First-principles data

formula & space group & functional & result \\
\hline
TbCuGeH2 & P63/mmc & PBEsol & unit cell volume 114.9 Å³; number of atoms in the cell 10 \\
SiC & P4$_2$/mnm, tetragonal & PET-OMAD-S (machine-learned potential) & unit cell volume 86.32 Å³; number of formula units Z 4 \\
zinc-blende GaP & F-43m & r2SCAN & unit cell volume (8 atoms) 162.1 Å³ \\
Cs3RbAu2P2 & Pm & PBEsol & unit cell volume (8 atoms) 260.8 Å³ \\
GeW$_2$O$_6$ & P2$_1$/m, monoclinic & r2SCAN & unit cell volume (Z = 8) 1035 Å³ \\
IrCu & P-1 & r2SCAN & unit cell volume 138.1 Å³; number of atoms in the cell 10 \\
GaGeO$_3$ & P$\bar{3}$1m, trigonal & r2SCAN & unit cell volume (10 atoms) 125.1 Å³ \\
SnO & Pmn2$_1$, orthorhombic & PBE+D3(BJ) & unit cell volume (4 atoms) 74.15 Å³; volume per atom 18.54 Å³ \\
BaZn & Pm$\bar{3}$m, cubic & PBEsol+SOC & unit cell volume 63.90 Å³; number of atoms in the cell 2 \\
Hf$_2$ZrGeO$_8$ & C2/m, monoclinic & PBEsol & unit cell volume 250.8 Å³; number of formula units Z 2; volume per atom 10.45 Å³ \\
YNiGe$_2$ & Cmcm, orthorhombic & PBEsol & unit cell volume (16 atoms) 276.3 Å³ \\
La3LuO4Br4 & P4mm & HSE06 & unit cell volume (12 atoms) 281.3 Å³; volume per atom 23.44 Å³ \\